Computed values

Within GGA-PBEsol, calcium magnesium silicide (CaMgSi) in P4/nmm is found to have a unit cell volume (6 atoms) of 137.0 Å³ and a volume per atom of 22.83 Å³.
CoAl₃ in C2/m was studied in r²SCAN, where its unit cell volume equals 456.0 Å³ and its number of formula units Z equals 8.